DFT results

Crystal & Space group & Case & Method & Remark & Result \\
\hline
Ba5As2OS & Cmc21 & - & r2SCAN+rVV10 & - & single-crystal elastic constant C11 73.9 GPa; single-crystal elastic constant C12 29.3 GPa; single-crystal elastic constant C13 26.4 GPa; single-crystal elastic constant C22 44.4 GPa; single-crystal elastic constant C23 26.0 GPa; single-crystal elastic constant C33 35.3 GPa \\
silver oxalate (AgCO2) & P21/c & - & r²SCAN & - & C–O nearest-neighbor distance 1.25 Å; Ag–O nearest-neighbor distance 2.25 Å \\
CdBeSe2 & I-42d & T = 300 K & r²SCAN & - & cutoff frequency for 50% of the phonon heat transport 33 cm⁻¹; cutoff frequency for 90% of the phonon heat transport 103 cm⁻¹ \\
vanadium(III) oxide (V2O3) & P-1 & - & r2SCAN+U & - & net magnetic moment μ 0.0 μ_B/atom \\
Ca3Ir4Ge4 & Immm & - & r²SCAN & - & total DOS at the Fermi energy calculated with SOC 0.40 per eV per atom \\
Mg10Zn3Ga3 & P-62m & - & r²SCAN & - & unit-cell parameter a 7.970 Å; lattice parameter c 5.677 Å \\
Pm-3m LaCd(110) on F-43m BeTe(110) & - & - & r2SCAN+rVV10 & this method failed a lab check: work of separation & ideal work of separation (W_sep) 1.19 J/m2 \\
β-platinum dioxide & - & - & HSE & - & high-frequency relative permittivity 8.59; refractive index 2.93; refractive index anisotropy (Δn) 0.171; electronic zero-frequency reflectivity R(0) 0.241; electronic polarizability 5.50 Å³ per formula unit \\
V3OF11 & Pc & - & r2SCAN+U+rVV10 & - & Néel point 12 K; T_MF 27 K; paramagnetic Curie–Weiss temperature -26 K; spin wave (SW) bandwidth W_SW 14 meV; fastest spin-wave speed 5.6 km/s \\
AlSiTe & R-3m & - & r2SCAN+rVV10 & - & heat of formation -0.3 eV/atom \\
Ti11Rh4Zn9 & Cmmm & - & r²SCAN & - & cell volume per atom 15 Å³/atom \\
R-3m RbLuO2(10-11) on Pnma YScO3(100) & - & - & r2SCAN+rVV10 & - & ideal work of separation (W_sep) 1.00 J/m2; shortest film–substrate distance 2.09 Å; potential step due to the interface dipole -2.68 eV \\
ordered Ge0.5Si0.5 & C2/m & - & r²SCAN & - & phonon cut-off frequency ν_max 498 cm⁻¹; ⟨ω_ph⟩ 262 cm⁻¹; Debye temperature from the first moment of the phonon density of states 503 K; width of the widest forbidden frequency range between phonon bands 51 cm⁻¹; energy of zero-point lattice vibrations 48.7 meV per atom; specific heat capacity at constant volume c_V (T = 298 K) 0.425 J g⁻¹ K⁻¹ \\
NiZnAl & P42/mmc & - & GGA-PBEsol & - & lowest Γ-point phonon frequency excluding acoustic modes (imaginary reported as negative) 82.39 cm⁻¹; ab-plane electron-phonon resistivity at room temperature 5.471 micro-ohm cm; phonon-limited resistivity along the c axis at room temperature 10.35 micro-ohm cm; λ_ep 0.241; mean free path of electrons at room temperature 16.67 nm \\
Ce2Ni5C3 & P4/mbm & - & r²SCAN & - & cerium 5d density of states at the Fermi energy per eV per cerium atom 0.21; cerium 4f density of states at the Fermi energy per eV per cerium atom 2.39; nickel 3d density of states at the Fermi energy per eV per nickel atom 0.28; carbon 2p density of states at the Fermi energy per eV per carbon atom 0.11 \\
Sc3PtN & Cmcm & - & r²SCAN & - & v_F,rms 2.88 ×10⁵ m/s; Drude plasma energy (maximum over directions) 3.43 eV \\
AgBi5S8 & F-43m & - & r2SCAN and r2SCAN+rVV10 & - & maximum polar LO phonon wavenumber 278 cm⁻¹ \\
Na6Mn2V4O15 & P2/c & - & r2SCAN+U & - & band gap pressure coefficient -51.4 meV/GPa; calculated change in band gap per unit volumetric strain 3.28 eV; calculated V(∂E_g^dir/∂V) 3.27 eV; d ln M/d ln V -0.03; incompressibility K 63.9 GPa \\
Pb6S5 & C2/m & - & HSE06 + SOC & - & thermopower of the undoped material at room temperature assuming DOS-proportional scattering 15 μV K⁻¹; thermopower of the undoped material at 600 K assuming DOS-proportional scattering 18 μV K⁻¹; thermopower of the undoped material at 900 K assuming DOS-proportional scattering 22 μV K⁻¹ \\
Cs2KBO3 & C2 & - & r²SCAN & - & hole mass 4° off the c-axis 15 m0; hole effective mass along the b axis 27 m0; m_h at 4° to the (100) plane normal 30 m0 \\
Fd-3m Si(111) on P63/mmc InGaO3(0001) & - & - & r2SCAN+rVV10 & - & shortest film–substrate distance 1.70 Å \\
Au3Ag2 & C2/m & - & SevenNet-l3i5 (machine-learned potential) & - & heat of formation 0.0 eV/atom \\
Cs2K2NaReO6 & C2/m & - & r²SCAN & - & number of 2p electrons per oxygen atom in filled states 5.0; centre of gravity of the occupied O 2p states with respect to the top of the valence band -1.59 eV \\
C2H2BNF4 & P21 & - & r2SCAN+rVV10 & elastically unstable & single-crystal elastic constant C44 -1.3 GPa; single-crystal elastic constant C55 3.5 GPa; single-crystal elastic constant C66 18.7 GPa; single-crystal elastic constant C15 -0.1 GPa; single-crystal elastic constant C25 0.8 GPa; single-crystal elastic constant C35 3.7 GPa \\